Task: estimate the r2SCAN result for NaLaZr2O6 in Pmc2_1, no. 26 (elements: metals).
Answer: lowest antisite pair formation energy 0.91 eV

Q: What does r2SCAN give for CoPdSn4 in P4/mmm, no. 123?
A: The Fermi-level DOS projected onto Co 3d orbitals (per eV per Co atom) is 0.74, the Fermi-level DOS projected onto Pd 4d orbitals (per eV per Pd atom) is 0.15, the Fermi-level DOS projected onto Sn 5s orbitals (per eV per Sn atom) is 0.083 and the Fermi-level DOS projected onto Sn 5p orbitals (per eV per Sn atom) is 0.24.

Task: estimate the r2SCAN result for tungsten diboride in R-3m, no. 166.
Answer: ΔE_f -0.33 eV per atom

Task: estimate the r2SCAN result for the (103) surface plane of LaRu2Si2 in I4/mmm, no. 139 (Ru termination above Si).
Answer: half the trace of the surface stress tensor (tensile positive) 1.0 N/m

Q: What does WC give for Ag2ZnAsSeS3 in Cc, no. 9 (remark: doubtful: the cells may differ in a second way, such as a distortion that only some of them made, so their differences needn't come from the stated change)?
A: The calculated E_g is 0.00 eV.

Task: estimate the r2SCAN+rVV10 result for Zr12.5La9.1Si9.1Hf4.2O65.2 glass (remark: a learned potential made the glass).
Answer: optical dielectric constant 3.91 and static permittivity ε_s 18.9

Task: estimate the HSE06 result for Ca on Al's site next to a vacancy of Al in wurtzite AlN in P63mc (remark: Ca_Al–v_Al(-4) may not be converged; Ca_Al–v_Al can rearrange into a lower defect).
Answer: (4-/3-) charge transition level above the VBM 3.19 eV and (4-/3-) charge transition level below the CBM 2.40 eV

Task: estimate the r2SCAN+rVV10 result for amorphous Si69Zr16Al15 oxide (remark: a learned potential made the glass; this method failed its lab check; its conductivities tend to be low).
Answer: κ_AF(600 K) 1.04 W/mK